First-principles data

Q: What does DFT-r2SCAN give for monoclinic LiTlNd₂Mo₄O₁₆ (#15)?
A: The electron effective mass is 14.00 m0.

Q: What does r2SCAN+rVV10 give for trigonal NaScSnCl₆ (#163)?
A: The mh (∥ ab) is 0.68 m0 and the hole effective mass along the c axis is 0.73 m0.

Q: What does r2SCAN+rVV10 give for BaSnTe2 (P21/c) (at 300 K)?
A: The cubic-to-harmonic force ratio in percent at classical thermal displacements is 24, the percent 4-phonon contribution to τ⁻¹ of heat-carrying phonons is 13 and the tunnelling contribution as a percentage of thermal conductivity is 11.

Q: What does r2SCAN+rVV10 give for cubic (NH₄)₂PtI₆ (#225)?
A: The VB1–VB2 splitting is 0.00 eV.

Q: What does r2SCAN and r2SCAN+rVV10 give for trigonal boron monosulfide (BS) (#164)?
A: The frequency of the highest polar LO mode is 707 cm^-1.

Task: estimate the DFT-r2SCAN result for Ti7NbN8 (Fm-3m).
Answer: average volume of titanium atoms by Bader partitioning 7.8 Å3, average volume of niobium atoms by Bader partitioning 10.6 Å3 and average volume of nitrogen atoms by Bader partitioning 11.2 Å3

Q: What does DFT-r2SCAN give for tetragonal Ba₂PtAg₃In₄ (#115)?
A: The optical absorption per unit volume of a small spherical particle in water between 400 and 700 nm is 31 μm²/μm³ and the optical absorption per unit volume of a small spherical particle in water between 700 and 1350 nm is 4.7 μm²/μm³.

Q: What does DFT-HSE06 give for orthorhombic PbSnS₂ (#26)?
A: The computed lowest direct bandgap is 1.58 eV, the computed band gap with SOC is 0.81 eV and the computed direct band gap with SOC is 1.17 eV.
As measured, PbSnS2 (Pnma) has an optical gap of 1.05 eV.